DFT results

AlGe2 [Pmma] | r2SCAN meta-GGA | cell volume (12 atoms) 251.3 Å³
MoPd6Zn [P4/mmm] | r2SCAN meta-GGA | conventional cell volume 117.6 Å³ | number of atoms in the cell 8
PbSn3O8 [Pmn21] | r2SCAN+rVV10 | unit cell volume 299.3 Å³ | number of formula units Z 2
NaSH (sodium hydrosulfide) [P21/m] | PBEsol+D3(BJ) | unit cell volume 93.15 Å³ | number of atoms in the cell 6